DFT results

When LaAgMo2O8 [I-4] (at 300 K) is calculated with r2SCAN, the wavenumber below which modes carry 50% of the heat in a polycrystal with 100 nm grains is 54 cm^-1 and the wavenumber below which modes carry 90% of the heat in a polycrystal with 100 nm grains is 328 cm^-1.
When NaCl-type CaSe (600 K) is calculated with r²SCAN+rVV10, the wavenumber below which modes carry 50% of the heat in a polycrystal with 100 nm grains is 100 cm^-1 and the wavenumber below which modes carry 90% of the heat in a polycrystal with 100 nm grains is 142 cm^-1.
When AgCdGaTe3 [Cm] (at 300 K) is calculated with r²SCAN+rVV10, the wavenumber below which modes carry 50% of the heat in a polycrystal with 100 nm grains is 33 cm^-1 and the wavenumber below which modes carry 90% of the heat in a polycrystal with 100 nm grains is 87 cm^-1.
We ran r2SCAN on AgCuHgSiS4 [I-4] (at 300 K) and found that its wavenumber below which modes carry 50% of the heat in a polycrystal with 100 nm grains is 31 cm^-1 and its wavenumber below which modes carry 90% of the heat in a polycrystal with 100 nm grains is 156 cm^-1.
We ran r2SCAN on Sr2YbNbO6 [P21/c] (at 300 K) and found that its wavenumber below which modes carry 50% of the heat in a polycrystal with 100 nm grains is 69 cm^-1 and its wavenumber below which modes carry 90% of the heat in a polycrystal with 100 nm grains is 189 cm^-1.
We ran r2SCAN on DyGaO$_3$ (dysprosium gallium oxide) [Pnma] (300 K) and found that its wavenumber below which modes carry 50% of the heat in a polycrystal with 100 nm grains is 81 cm^-1 and its wavenumber below which modes carry 90% of the heat in a polycrystal with 100 nm grains is 288 cm^-1.
When La$_2$SiO$_4$Se [Pbcm] (600 K) is calculated with r2SCAN, the wavenumber below which modes carry 50% of the heat in a polycrystal with 100 nm grains is 75 cm^-1 and the wavenumber below which modes carry 90% of the heat in a polycrystal with 100 nm grains is 449 cm^-1.
When Lu2CdS4 [Fd-3m] (at 300 K) is calculated with r2SCAN, the wavenumber below which modes carry 50% of the heat in a polycrystal with 100 nm grains is 46 cm^-1 and the wavenumber below which modes carry 90% of the heat in a polycrystal with 100 nm grains is 114 cm^-1.
We ran r2SCAN on Sr$_2$Mg$_2$P$_3$ (strontium magnesium phosphide) [C2/m] (600 K) and found that its wavenumber below which modes carry 50% of the heat in a polycrystal with 100 nm grains is 61 cm^-1 and its wavenumber below which modes carry 90% of the heat in a polycrystal with 100 nm grains is 182 cm^-1.
When TlSbP$_2$S$_6$ [P2$_1$] (300 K) is calculated with r²SCAN+rVV10, the wavenumber below which modes carry 50% of the heat in a polycrystal with 100 nm grains is 23 cm^-1 and the wavenumber below which modes carry 90% of the heat in a polycrystal with 100 nm grains is 68 cm^-1.
When Sr$_3$PbF$_8$ (strontium lead fluoride) [I4/mmm] (300 K) is calculated with r2SCAN, the wavenumber below which modes carry 50% of the heat in a polycrystal with 100 nm grains is 59 cm^-1 and the wavenumber below which modes carry 90% of the heat in a polycrystal with 100 nm grains is 214 cm^-1.
We ran r2SCAN on KAlF$_4$ (potassium aluminum fluoride) [P2$_1$/m] (300 K) and found that its wavenumber below which modes carry 50% of the heat in a polycrystal with 100 nm grains is 141 cm^-1 and its wavenumber below which modes carry 90% of the heat in a polycrystal with 100 nm grains is 495 cm^-1.